First-principles data

At the r²SCAN level, Y<sub>2</sub>Ni<sub>4</sub>CuGa<sub>3</sub> (space group P-4m2, No. 115) shows an average volume per atom of 16 Å³ per atom.